First-principles data

- NaLiSiO3 in Pna2_1: DFT (r2SCAN) volume of the unit cell 271.0 Å³, number of formula units Z 4
- K5AuI4 in I4/mmm: DFT (LDA) volume of the unit cell 772.3 Å³, number of atoms in the cell 20, volume per atom 38.62 Å³